Q: What does HSE give for Na4Pu3WN8 [C2/m]?
A: The theoretical E_g (one spin channel) is 2.84 eV.